First-principles data

Calculations on cubic TaBiBa₂O₆ (Fm3̄m) with DFT-r2SCAN yield a unit cell volume of 637.2 Å³ and a number of formula units Z of 4.
With DFT-PBEsol, we obtain for SnHfPb₂O₆ (Pmm2) a unit cell volume (10 atoms) of 139.2 Å³.
With DFT-r2SCAN, we obtain for Al₃TiC₃ (P6₃/mmc) a conventional cell volume (Z = 2) of 152.9 Å³.
With DFT (LDA), we obtain for BaMgPt2In (F222) a conventional cell volume (Z = 4) of 444.0 Å³ and a volume per atom of 22.20 Å³.
Calculations on LiCa7V8O16 (C2/m) with DFT-HSE06 yield a cell volume V (Z = 2) of 719.4 Å³.
Calculations on Al₆CrTi (P4/mmm) with DFT-PBEsol yield a unit cell volume (Z = 1) of 118.7 Å³ and a volume per atom of 14.84 Å³.
With PET-MAD-S 1.6+D3(BJ) (machine-learned potential), we obtain for C6F4Br2 (P21/c) a volume of the unit cell (24 atoms) of 384.0 Å³ and a volume per atom of 16.00 Å³.
With DFT-PBEsol, we obtain for In₅N₃As₂ (C2) a volume of the unit cell of 392.2 Å³, a number of formula units Z of 2 and a volume per atom of 19.61 Å³.
Calculations on Pr3Au3Bi4 (I-43d) with DFT-PBE yield a unit cell volume of 1117 Å³, a number of atoms in the cell of 40 and a volume per atom of 27.93 Å³.
Calculations on samarium oxybromide (SmOBr) (P4/nmm) with DFT-PBEsol yield a unit-cell volume of 120.7 Å³ and a number of formula units Z of 2.
With rev-vdW-DF2, we obtain for SiSTe (P21/c) a unit cell volume (12 atoms) of 344.7 Å³.
With r2SCAN+U, we obtain for HoY3Fe4Ge8O28 (P1) a volume of the conventional unit cell of 544.3 Å³, a number of formula units Z of 1 and a volume per atom of 12.37 Å³.
With r2SCAN+rVV10, we obtain for SnCdCu₂Te₂S₂ (C2) a unit cell volume (Z = 2) of 400.5 Å³.
With DFT (LDA), we obtain for Au₂RbAs (Cmcm) a volume of the conventional unit cell of 452.5 Å³ and a number of atoms in the cell of 16.
Calculations on Y₃AsTe₂Cl₂ (Immm) with r2SCAN+rVV10 yield a unit cell volume (Z = 2) of 490.2 Å³.
With BEEF-vdW, we obtain for SnHgAgCuS₄ (I4̄) a conventional cell volume of 388.5 Å³ and a number of atoms in the cell of 16.
With DFT-PBE, we obtain for AgSn2 (R-3m) a cell volume (hexagonal axes, 9 atoms) of 219.8 Å³.
With PET-OMat-S (machine-learned potential), we obtain for Ni₃Mo (Pmmm) a unit cell volume of 47.67 Å³ and a number of atoms in the cell of 4.
With rev-vdW-DF2, we obtain for CdAuY₂ (Fm3̄m) a volume of the unit cell (Z = 4) of 385.0 Å³.
Calculations on Rb2ZrF6 (P-3m1) with vdW-DF-cx yield a unit cell volume of 158.8 Å³ and a number of formula units Z of 1.
With DFT-r2SCAN, we obtain for PdNi₇Si₈ (P1̄) a volume of the conventional unit cell of 393.3 Å³, a number of atoms in the cell of 32 and a volume per atom of 12.29 Å³.
Calculations on GaBNSb (Pmm2) with PET-MAD-S 1.6 (machine-learned potential) yield a unit cell volume (Z = 1) of 70.45 Å³.
Calculations on WHfO₄ (Pc) with DFT-PBE yield a cell volume V of 133.7 Å³ and a number of formula units Z of 2.
With PET-OMat-S (machine-learned potential), we obtain for AgPS₃ (C2/m) a unit cell volume of 498.7 Å³ and a number of atoms in the cell of 20.
Calculations on Nb₃Si (Pmmn) with DFT-r2SCAN yield a unit cell volume of 133.8 Å³ and a number of atoms in the cell of 8.
Calculations on calcium bromide chloride (CaBrCl) (P2/m) with DFT-PBEsol yield a unit-cell volume of 180.8 Å³ and a number of formula units Z of 2.
With MACE-MPA-0 (machine-learned potential), we obtain for niobium arsenide (NbAs) (P6̄m2) a unit-cell volume of 35.11 Å³, a number of formula units Z of 1 and a volume per atom of 17.56 Å³.
Calculations on Zr₂RuN (Immm) with DFT-r2SCAN yield a unit cell volume (Z = 2) of 130.5 Å³ and a volume per atom of 16.31 Å³.
With PET-OMat-S (machine-learned potential), we obtain for Ni2Se3 (R-3) a conventional cell volume (hexagonal axes) of 522.3 Å³, a number of atoms in the cell of 30 and a volume per atom of 17.41 Å³.
With DFT-r2SCAN, we obtain for In2WO5 (P21/c) a cell volume of 449.0 Å³ and a number of atoms in the cell of 32.
With PET-OMat-S (machine-learned potential), we obtain for cubic perovskite strontium titanium oxide a conventional cell volume of 61.29 Å³ and a number of atoms in the cell of 5.
With r2SCAN+rVV10, we obtain for rhombohedral antimony(III) selenide (R3̄m) a cell volume V (hexagonal axes) of 407.7 Å³, a number of atoms in the cell of 15 and a volume per atom of 27.18 Å³.